Calculated properties

In4AuPdSr2 [Amm2, orthorhombic] / r2SCAN (remark: metallic, and in good metals electrons carry most of the heat) / Pugh's ductility index (B/G): 2.00 / compressional wave velocity: 3.34 km/s / transverse wave speed cT: 1.83 km/s / mean sound velocity vm: 2.04 km/s / Debye characteristic temperature: 207 K / lower limit of lattice thermal conductivity: 0.45 W m⁻¹ K⁻¹
Al2Ag2MgCa [P-3m1, trigonal] / r2SCAN (remark: metallic, and in good metals electrons carry most of the heat) / Pugh's ductility index (B/G): 1.75 / compressional wave velocity: 4.80 km/s / transverse wave speed cT: 2.74 km/s / mean sound velocity vm: 3.04 km/s / Debye characteristic temperature: 328 K / lower limit of lattice thermal conductivity: 0.75 W m⁻¹ K⁻¹
Fe3V [Fm-3m, cubic] / r2SCAN (remark: metallic, and in good metals electrons carry most of the heat) / Pugh's ductility index (B/G): 1.73 / compressional wave velocity: 6.03 km/s / transverse wave speed cT: 3.44 km/s / mean sound velocity vm: 3.83 km/s / Debye characteristic temperature: 496 K / lower limit of lattice thermal conductivity: 1.4 W m⁻¹ K⁻¹
Pt2Pd2IrFe2 [C2/m, monoclinic] / r2SCAN (remark: metallic, and in good metals electrons carry most of the heat) / Pugh's ductility index (B/G): 2.71 / compressional wave velocity: 4.67 km/s / transverse wave speed cT: 2.32 km/s / mean sound velocity vm: 2.60 km/s / Debye characteristic temperature: 319 K / lower limit of lattice thermal conductivity: 0.88 W m⁻¹ K⁻¹
Al7Mg2Ca3 [R-3m, rhombohedral] / r2SCAN (remark: metallic, and in good metals electrons carry most of the heat) / Pugh's ductility index (B/G): 1.40 / compressional wave velocity: 6.90 km/s / transverse wave speed cT: 4.17 km/s / mean sound velocity vm: 4.61 km/s / Debye characteristic temperature: 495 K / lower limit of lattice thermal conductivity: 1.1 W m⁻¹ K⁻¹
Sr2LaSi4 [Immm] / r2SCAN (remark: metallic, and in good metals electrons carry most of the heat) / Pugh's ductility index (B/G): 1.40 / compressional wave velocity: 5.29 km/s / transverse wave speed cT: 3.20 km/s / mean sound velocity vm: 3.54 km/s / Debye characteristic temperature: 361 K / lower limit of lattice thermal conductivity: 0.77 W m⁻¹ K⁻¹
AlRu5Zr2B2 [P4/mbm, tetragonal] / r2SCAN (remark: metallic, and in good metals electrons carry most of the heat) / Pugh's ductility index (B/G): 1.92 / compressional wave velocity: 6.67 km/s / transverse wave speed cT: 3.70 km/s / mean sound velocity vm: 4.12 km/s / Debye characteristic temperature: 517 K / lower limit of lattice thermal conductivity: 1.4 W m⁻¹ K⁻¹